First-principles data

Compound	Space group	Method	Result
SrOsO3	No. 12	DFT-HSE06	max. abs. magnetic moment per Os atom (within atomic spheres) 0.60 μB; max. abs. magnetic moment per O atom (within atomic spheres) 0.15 μB
Ba2CaPdO6	No. 225	DFT-HSE06	max. abs. magnetic moment per Pd atom (within atomic spheres) 0.46 μB; max. abs. magnetic moment per O atom (within atomic spheres) 0.29 μB
In2GaCrBr6	No. 148	DFT-HSE06	max. abs. magnetic moment per Cr atom (within atomic spheres) 3.01 μB
NH4VO(PO4)·H2O	P21	DFT-HSE06	max. abs. magnetic moment per V atom (within atomic spheres) 0.72 μB
MnGaBrCl4	No. 12	DFT-HSE06	max. abs. magnetic moment per Mn atom (within atomic spheres) 4.44 μB
LiTlNbCl6	No. 163	DFT-HSE06	max. abs. magnetic moment per Nb atom (within atomic spheres) 0.65 μB
antifluorite Li6CoO4	-	DFT-HSE06	max. abs. magnetic moment per Co atom (within atomic spheres) 2.48 μB
Ag6SnF12	No. 148	DFT-HSE06	max. abs. magnetic moment per Ag atom (within atomic spheres) 0.22 μB
Ag2FeAlO4	P-3m1	DFT-HSE06	max. abs. magnetic moment per Fe atom (within atomic spheres) 4.02 μB; max. abs. magnetic moment per O atom (within atomic spheres) 0.28 μB
CdMn2(P2O7)2	P-1	DFT-HSE06	max. abs. magnetic moment per Mn atom (within atomic spheres) 3.29 μB
Na3Tl3NiBr8	R-3m	DFT-HSE06	max. abs. magnetic moment per Ni atom (within atomic spheres) 1.68 μB
NiPaIrO6	No. 102	DFT-HSE06	max. abs. magnetic moment per Ni atom (within atomic spheres) 1.70 μB; max. abs. magnetic moment per Ir atom (within atomic spheres) 0.87 μB; max. abs. magnetic moment per O atom (within atomic spheres) 0.13 μB
Ra2YUO6	No. 87	DFT-HSE06	max. abs. magnetic moment per U atom (within atomic spheres) 0.88 μB
MgCoCr4O8	No. 216	DFT-HSE06	max. abs. magnetic moment per Co atom (within atomic spheres) 2.51 μB; max. abs. magnetic moment per Cr atom (within atomic spheres) 2.47 μB
Cu2NiF9	No. 5	DFT-HSE06	max. abs. magnetic moment per Ni atom (within atomic spheres) 2.25 μB; max. abs. magnetic moment per Cu atom (within atomic spheres) 1.29 μB
ZnTi2Se4	No. 227	DFT-HSE06	max. abs. magnetic moment per Ti atom (within atomic spheres) 0.86 μB
RbBaZn2F8	I-4	DFT-HSE06	max. abs. magnetic moment per Zn atom (within atomic spheres) 0.19 μB; max. abs. magnetic moment per F atom (within atomic spheres) 0.14 μB
AgTa2F12	P-1	DFT-HSE06	max. abs. magnetic moment per Ag atom (within atomic spheres) 0.67 μB
Na3VP3O9N	No. 198	DFT-HSE06	max. abs. magnetic moment per V atom (within atomic spheres) 1.56 μB
Na2Fe3F8	No. 12	DFT-HSE06	max. abs. magnetic moment per Fe atom (within atomic spheres) 3.51 μB
CaMg6NiO8	No. 123	DFT-HSE06	max. abs. magnetic moment per Ni atom (within atomic spheres) 1.67 μB
UNpO4	No. 166	DFT-HSE06	max. abs. magnetic moment per Np atom (within atomic spheres) 2.71 μB; max. abs. magnetic moment per U atom (within atomic spheres) 1.72 μB
Mg2Ru5GeSi2	P4/mbm	DFT-HSE06	max. abs. magnetic moment per Ru atom (within atomic spheres) 0.29 μB
Na5Os3O12	No. 157	DFT-HSE06	max. abs. magnetic moment per Os atom (within atomic spheres) 0.11 μB
KCd(CO3)2	No. 15	DFT-HSE06	max. abs. magnetic moment per O atom (within atomic spheres) 0.12 μB
CuGeF6	No. 2	DFT-HSE06	max. abs. magnetic moment per Cu atom (within atomic spheres) 0.85 μB
K3Mn2I2Cl5	I4/mmm	DFT-HSE06	max. abs. magnetic moment per Mn atom (within atomic spheres) 4.46 μB
Cs2Fe2O(PO4)2	No. 2	DFT-HSE06	max. abs. magnetic moment per Fe atom (within atomic spheres) 3.74 μB
Cs2KWF6	No. 166	DFT-HSE06	max. abs. magnetic moment per W atom (within atomic spheres) 1.50 μB
MnICl	No. 14	DFT-HSE06	max. abs. magnetic moment per Mn atom (within atomic spheres) 4.50 μB
Co2Te3O8	C2/c	DFT-HSE06	max. abs. magnetic moment per Co atom (within atomic spheres) 2.60 μB
Ca3Cu2O4I2	No. 139	DFT-HSE06	max. abs. magnetic moment per Cu atom (within atomic spheres) 0.66 μB